Q: What does vdW-DF3-opt2 give for bcc V?
A: The unit cell volume is 26.21 Å³, the number of atoms in the cell is 2 and the volume per atom is 13.11 Å³.

Q: What does r2SCAN+rVV10 give for C9H16ClNO5 (space group P-1)?
A: The unit-cell volume is 564.5 Å³, the number of atoms in the cell is 64 and the volume per atom is 8.820 Å³.

Q: What does PET-OMat-S (machine-learned potential) give for Hf (space group Ibam)?
A: The conventional cell volume (12 atoms) is 271.7 Å³.

Task: estimate the HSE result for Ca2AgSn (space group Fm-3m).
Answer: cell volume V 432.1 Å³, number of formula units Z 4 and volume per atom 27.00 Å³

Q: What does r²SCAN give for NbZr4Zn3 (space group P4/mmm)?
A: The unit cell volume is 151.5 Å³ and the number of atoms in the cell is 8.

Q: What does r2SCAN+D3(BJ) give for YCuS2 (space group P-421m)?
A: The unit cell volume is 161.4 Å³ and the number of formula units Z is 2.

Task: estimate the HSE result for Ca3Al2O6 (space group R-3m).
Answer: unit-cell volume (hexagonal axes) 1363 Å³, number of formula units Z 9 and volume per atom 13.77 Å³

Task: estimate the GGA-PBEsol result for Ge2Sb2SeTe4 (space group Cm).
Answer: unit cell volume (Z = 2) 520.3 Å³

Q: What does GGA-PBEsol give for Sr2Ag2SeTeF2 (space group P4mm)?
A: The unit cell volume is 164.8 Å³, the number of formula units Z is 1 and the volume per atom is 20.60 Å³.

Q: What does MACE-MPA-0 (machine-learned potential) give for GaAlAs2 (space group P3m1)?
A: The unit cell volume is 94.54 Å³ and the number of formula units Z is 1.

Task: estimate the r²SCAN result for KNaLi2Be4P4 (space group C2/m).
Answer: unit cell volume 395.8 Å³, number of atoms in the cell 24 and volume per atom 16.49 Å³

Task: estimate the mBEEF result for Ti4InCN2 (space group P-6m2).
Answer: unit cell volume 96.30 Å³ and number of formula units Z 1

Task: estimate the r²SCAN result for ordered Rb0.5K2.5As (space group P3m1).
Answer: cell volume V (8 atoms) 305.0 Å³

Q: What does r2SCAN+rVV10 give for K(NH3)2I (space group C2/c)?
A: The unit cell volume is 561.6 Å³ and the number of formula units Z is 4.

Task: estimate the r2SCAN+SOC result for Zr3Pd4Bi4 (space group I-42m).
Answer: unit-cell volume 534.2 Å³ and number of atoms in the cell 22

Task: estimate the PET-MAD-S 1.6 (machine-learned potential) result for ZrSnSe4 (space group P-4m2).
Answer: cell volume V 154.5 Å³ and number of formula units Z 1

Task: estimate the r2SCAN+rVV10 result for Cd3Si13P12Cl10 (space group P3).
Answer: conventional cell volume (76 atoms) 1776 Å³ and volume per atom 23.37 Å³

Q: What does optPBE-vdW give for B6P2AsSb3 (space group P3m1)?
A: The unit cell volume (Z = 1) is 187.6 Å³.

Q: What does r2SCAN+rVV10 give for C4H6CuO5 (space group Pmn21)?
A: The unit-cell volume is 278.7 Å³ and the number of formula units Z is 2.

Q: What does r²SCAN give for Nb4As3N (space group P63/mmc)?
A: The volume of the conventional unit cell (Z = 2) is 254.6 Å³.

Task: estimate the PET-MAD (a learned potential that was trained on r2SCAN), at its own relaxed structure and not DFT's result for cubic SnTe.
Answer: volume of the conventional unit cell 260.4 Å³, number of atoms in the cell 8 and volume per atom 32.55 Å³

Q: What does r²SCAN give for Ca6SnPbNF (space group F-43m)?
A: The cell volume V is 942.1 Å³, the number of formula units Z is 4 and the volume per atom is 23.55 Å³.

Task: estimate the HSE result for BaLaTc2O5N (space group P4/mmm).
Answer: unit cell volume (Z = 1) 127.5 Å³ and volume per atom 12.75 Å³

Q: What does PET-OMat-S+D3(BJ) (machine-learned potential) give for CsBSe3 (space group P21/c)?
A: The unit cell volume is 567.9 Å³, the number of atoms in the cell is 20 and the volume per atom is 28.39 Å³.

Q: What does r2SCAN+U give for Sr2CoUO6 (space group P21/c)?
A: The unit cell volume is 276.8 Å³, the number of atoms in the cell is 20 and the volume per atom is 13.84 Å³.

Task: estimate the optB88-vdW result for Nb6IrSn (space group Pm-3).
Answer: unit cell volume (Z = 1) 144.1 Å³

Task: estimate the LDA+U result for La2Ti2O7 (space group C2/m).
Answer: volume of the conventional unit cell (22 atoms) 354.3 Å³

Task: estimate the GGA-PBEsol result for Ga8Al3 (space group C2/m).
Answer: unit-cell volume 377.4 Å³ and number of formula units Z 2

Task: estimate the r2SCAN+rVV10 result for Ag2CdSnTe4 (space group I-42m).
Answer: volume of the conventional unit cell (Z = 2) 532.6 Å³

Task: estimate the MACE-MPA-0 (machine-learned potential) result for LiBaInSb2 (space group I-4m2).
Answer: unit cell volume (Z = 2) 310.2 Å³ and volume per atom 31.02 Å³

Q: What does r2SCAN+rVV10 give for CsLi2Ba2Pt2 (space group I4/mmm)?
A: The cell volume (14 atoms) is 449.5 Å³.

Task: estimate the HSE12s result for LaNiGe2 (space group R-3m).
Answer: unit-cell volume (hexagonal axes) 232.8 Å³ and number of formula units Z 3